r2SCAN gives ScZr$_{2}$B$_{4}$N [R3m] (spin-orbit: if heavy) a lowest principal value of ρ$_{e}$-ph at 300 K from r2SCAN with any correction for spin-orbit interaction of 11.09 μΩ·cm, a resistivity anisotropy ρ$_{max}$/ρ$_{min}$ (r2SCAN, with any spin-orbit correction) of 1.14, a phonon-limited resistivity at 77 K from the Ziman formula (r2SCAN, including any spin-orbit correction) of 0.45 μΩ·cm, a temperature coefficient of the phonon-limited resistivity at 300 K (r2SCAN, with any spin-orbit correction) of 0.527 % per K, a Drude relaxation time at 300 K of 34.1 fs and an unscreened plasma frequency ω$_{p}$ from the r²SCAN functional of 3.52 eV.

r2SCAN gives LaRu2C2 [I4/mmm] (spin-orbit: if heavy) a lowest principal value of ρ$_{e}$-ph at 300 K from r2SCAN with any correction for spin-orbit interaction of 35.33 μΩ·cm, a resistivity anisotropy ρ$_{max}$/ρ$_{min}$ (r2SCAN, with any spin-orbit correction) of 1.24, a phonon-limited resistivity at 77 K from the Ziman formula (r2SCAN, including any spin-orbit correction) of 5.52 μΩ·cm, a temperature coefficient of the phonon-limited resistivity at 300 K (r2SCAN, with any spin-orbit correction) of 0.402 % per K, a Drude relaxation time at 300 K (r2SCAN, with any spin-orbit correction) of 6.9 fs and a plasma frequency (r2SCAN, with any SOC correction) of 4.18 eV.